Simulation summary

Within rVV10, PtNiSe4 (C2/m) (on the lattice of PtNiS4) is found to have a lowest optical phonon frequency at Γ (imaginary shown as negative) of 86.74 cm-1.
Within r2SCAN meta-GGA, InGaO3 II (+1.5% shear strain between [0001] and [11-20]) is found to have a lowest optical phonon frequency at Γ (imaginary shown as negative) of 86.65 cm-1, an average high-frequency dielectric constant of 4.094 and a long-wavelength refractive index n∞ averaged over polarisation directions of 2.023.
Zn2InGa3O8 (R-3m) was studied in MACE-MPA-0 (machine-learned potential), where its lowest optical phonon frequency at Γ (imaginary shown as negative) equals 98.60 cm-1.
Sc2SbBi (P6_3/mmc) (+1.5% biaxial strain in the (0001) plane, other dimensions held) was studied in SevenNet-l3i5 (machine-learned potential), where its lowest optical phonon frequency at Γ (imaginary shown as negative) equals 44.93 cm-1.
Within r2SCAN meta-GGA, YWO4 (Cmmm) (-3% biaxial strain in the (001) plane, other dimensions held) is found to have a lowest optical phonon frequency at Γ (imaginary shown as negative) of -75.93 cm-1.
TaNbRu4Ni2 (I4/mmm) was studied in HSE06 hybrid DFT, where its lowest optical phonon frequency at Γ (imaginary shown as negative) equals 92.18 cm-1.
Within r2SCAN meta-GGA, FrAu3S2 (P-3m1) is found to have a lowest optical phonon frequency at Γ (imaginary shown as negative) of 35.01 cm-1, an average high-frequency dielectric constant of 4.940, a long-wavelength refractive index n∞ averaged over polarisation directions of 2.223 and an extraordinary minus ordinary refractive index of -0.426.
Co2N (Pnnm) (+3.6% shear strain between [001] and [100]) was studied in GGA-PBEsol, where its lowest optical phonon frequency at Γ (imaginary shown as negative) equals 111.5 cm-1.
Within r2SCAN meta-GGA, Cs4RbCuO2Te (P4/mmm) is found to have a lowest optical phonon frequency at Γ (imaginary shown as negative) of 28.97 cm-1.
Within SevenNet-l3i5 (machine-learned potential), CuGaSn2O6 (R3) is found to have a lowest optical phonon frequency at Γ (imaginary shown as negative) of 81.63 cm-1.
Within r²SCAN+D3(BJ), C12H6Se6 (C2/c) is found to have a lowest optical phonon frequency at Γ (imaginary shown as negative) of 32.98 cm-1.
alpha-Ti (P63/mmc) was studied in optB88-vdW, where its lowest optical phonon frequency at Γ (imaginary shown as negative) equals 124.7 cm-1.
Within PET-OMAD-S (machine-learned potential), AgCd2GaTe4 (I-42m) (+0.5% biaxial strain in the (001) plane) is found to have a lowest optical phonon frequency at Γ (imaginary shown as negative) of 37.34 cm-1.
CuCd2InSe4 (Cm) (+2% biaxial strain in the (010) plane) was studied in DFT-LDA, where its lowest optical phonon frequency at Γ (imaginary shown as negative) equals 37.94 cm-1.
LuZrTi2P2 (I4mm) (-0.75% biaxial strain in the (001) plane) was studied in GGA-PBEsol, where its lowest optical phonon frequency at Γ (imaginary shown as negative) equals 130.2 cm-1.
Within MACE-MPA-0 (machine-learned potential), PtCo4Ni (P3m1) is found to have a lowest optical phonon frequency at Γ (imaginary shown as negative) of 60.28 cm-1.